Crystal & Space group & Functional & Result \\
\hline
Hf3Ni4As4 & Pm & DFT-r2SCAN & Ni–As nearest-neighbor distance 2.35 Å; Hf–As nearest-neighbor distance 2.58 Å \\
Bi2IrZr4 & I4/mcm, #140 & DFT-r2SCAN & closest Ir–Ir contact distance 2.68 Å; Zr–Ir nearest-neighbor distance 2.80 Å; Zr–Bi nearest-neighbor distance 3.08 Å \\